{"formula": "LaPS", "sg": "Pnma, no. 62", "case": "As_S, 4c site at fractional coordinates (0.01, 0.25, 0.31), growth optimized for forming this defect", "xc": "r²SCAN with HSE06 band edges", "E_form (EF at midgap) [eV]": 1.15}
{"formula": "Sc2GeN", "sg": "P63/mmc", "xc": "r²SCAN+rVV10", "volume [Å3/atom]": 15.2}
{"formula": "GeScV", "sg": "I4/mmm, no. 139", "xc": "DFT-r2SCAN", "DOS(EF) [per eV per atom]": 0.46}
{"formula": "gamma-B", "xc": "r²SCAN with spin–orbit coupling", "intrinsic conductivity normalised by the relaxation time τ at 900 K [×10¹⁸ per Ω m s]": 0.00089}